According to optB88-vdW, Si2Ge3C3 (R3m) has a conventional cell volume (hexagonal axes, 24 atoms) of 346.3 Å³. According to PET-OMat-S (machine-learned potential), intermetallic ZrRuAl (P-62m) has a conventional cell volume of 154.7 Å³ and a number of atoms in the cell of 9. According to DFT-r2SCAN, nickel boride (Ni₃B) (R-3c) has a conventional cell volume (hexagonal axes, Z = 6) of 235.2 Å³. According to r2SCAN+D4, Ta3Nb2O11ClF (Cmcm) has a conventional cell volume of 1076 Å³ and a number of atoms in the cell of 72. According to PET-OMat-S (machine-learned potential), potassium thorium fluoride (K₂ThF₆) (P-62m) has a conventional cell volume of 149.1 Å³ and a number of formula units Z of 1. According to HSE06+D3, beryllium aluminum telluride (BeAl₂Te₄) (I-42m) has a conventional cell volume (Z = 2) of 382.8 Å³ and a volume per atom of 27.34 Å³. At the r2SCAN+rVV10 level, KV₂Mo₂O₈(AsO₄) (P1) shows a conventional cell volume (36 atoms) of 528.8 Å³. According to DFT-r2SCAN, In7P2As3Sb2 (R3m) has a conventional cell volume (hexagonal axes, Z = 3) of 1241 Å³.